DFT results

crystal & symmetry & method & result \\
\hline
VFe14Zn & Cmmm & DFT (r2SCAN) & cell volume V (32 atoms) 379.5 Å³ \\
LuMnPb4 & P2/m & DFT (PBE) & cell volume V (12 atoms) 329.5 Å³; volume per atom 27.46 Å³ \\
MgZnO2 & Cm & MACE-MPA-0 (machine-learned potential) & cell volume V 238.3 Å³; number of atoms in the cell 24 \\
WMoCo$_{2}$ & Cmmm & DFT (PBEsol) & cell volume V 100.9 Å³; number of formula units Z 2 \\
TaSi2 & Fddd & DFT-LDA & cell volume V 341.4 Å³; number of formula units Z 8 \\
SrIr$_{3}$Ga$_{2}$ & P6/mmm & PET-OMat-S (machine-learned potential) & cell volume V (6 atoms) 108.6 Å³ \\
Hf2PtSeS3Te2 & Cm & r2SCAN+D3(BJ) & cell volume V (Z = 2) 435.5 Å³ \\
NaMo$_{3}$Te$_{3}$ & P6$_{3}$/m & r2SCAN+rVV10 & cell volume V 340.9 Å³; number of atoms in the cell 14 \\
MoFeB & Fmmm & DFT (PBE) & cell volume V (Z = 8) 260.5 Å³ \\
CuGaSTe & Cc & DFT (PBEsol) & cell volume V 357.6 Å³; number of atoms in the cell 16 \\
Na$_{3}$SbO(PO$_{4}$)$_{2}$ & P2$_{1}$2$_{1}$2$_{1}$ & DFT (r2SCAN) & cell volume V (60 atoms) 802.8 Å³ \\
CuCoNi$_{2}$Al$_{4}$ & Pmmm & DFT (PBEsol) & cell volume V 94.98 Å³; number of atoms in the cell 8 \\